With r²SCAN, we obtain for TaNi14Cu intermetallic (P4/mmm, tetragonal) a states at the Fermi level per eV per atom of its element (Ta 5d) of 0.48, a states at the Fermi level per eV per atom of its element (Ni 3d) of 1.12 and a states at the Fermi level per eV per atom of its element (Cu 3d) of 0.30.

Calculations on CaIn2SnBi2 (Pmc21) with r²SCAN+rVV10 yield a states at the Fermi level per eV per atom of its element (Bi 6p) of 0.29.

With r²SCAN, we obtain for ZrNb3C4 (zirconium niobium carbide) (Cmmm, orthorhombic) a states at the Fermi level per eV per atom of its element (Zr 4d) of 0.26, a states at the Fermi level per eV per atom of its element (Nb 4d) of 0.59 and a states at the Fermi level per eV per atom of its element (C 2p) of 0.19.

With r²SCAN, we obtain for Sr2Pd4AuSn3 intermetallic (P-4m2, tetragonal) a states at the Fermi level per eV per atom of its element (Sr 4d) of 0.39, a states at the Fermi level per eV per atom of its element (Pd 4d) of 0.26, a states at the Fermi level per eV per atom of its element (Au 5d) of 0.096, a states at the Fermi level per eV per atom of its element (Sn 5s) of 0.048 and a states at the Fermi level per eV per atom of its element (Sn 5p) of 0.65.